DFT (r2SCAN) predicts that β-Mn-type Mo3Al2C has an occupation n_4d per Mo atom of 5.2, a Mo 4d-band center vs. E_F (occupied states) of -3.14 eV, an occupation n_3p per Al atom of 2.2, an Al 3p-band center vs. E_F (occupied states) of -4.03 eV, an occupation n_2p per C atom of 3.2 and a C 2p-band center vs. E_F (occupied states) of -4.95 eV.